DFT results

TlAgCd2S4 [Pc]
functional: HSE06
computed min. direct gap: 1.18 eV